[PBEsol] Cu2GeSSe2 [Cmc21]: volume of the conventional unit cell = 478.9 Å³, number of atoms in the cell = 24
[r2SCAN+U] SrMn(SeO3)2 [P2_1/c]: conventional cell volume = 636.0 Å³, number of formula units Z = 4
[PBE] Ce2ScB4 [R-3m]: cell volume V (hexagonal axes, Z = 3) = 292.9 Å³
[HSE03] MgAgScTe3 [Cm]: cell volume = 411.2 Å³, number of atoms in the cell = 12
[PET-OMat-S (machine-learned potential)] KBi2 [Fd-3m]: unit cell volume = 883.6 Å³, number of formula units Z = 8
[r2SCAN+U] InTiIrO5 [P3m1]: conventional cell volume = 94.24 Å³, number of formula units Z = 1
[r2SCAN] BaGa5Si3 [Pbcm]: cell volume V = 1536 Å³, number of formula units Z = 8
[HSE06] Sr4Ni2Pt6Si3Ge5 [Fmm2]: cell volume V = 1497 Å³, number of formula units Z = 4
[PET-OMat-S (machine-learned potential)] IrCoSi2 [P2_1]: volume of the unit cell = 98.54 Å³, number of formula units Z = 2, volume per atom = 12.32 Å³
[HSE06] MgZnCdSnSe4 [I-4]: cell volume = 462.2 Å³, number of atoms in the cell = 16
[PET-OMat-S (machine-learned potential)] Cs5Cd2As3 [I4/mmm]: unit-cell volume (Z = 2) = 762.0 Å³
[HSE06] Hf3TiCN3 [Pmmm]: cell volume V (Z = 1) = 90.46 Å³